{"compound": "ZnGa2O4 (100)/MgO (100) junction", "method": "r²SCAN+rVV10", "ideal work of separation (W_sep) [J/m2]": 1.19, "closest atomic contact across the interface [Å]": 1.92, "interface dipole barrier [eV]": 1.50}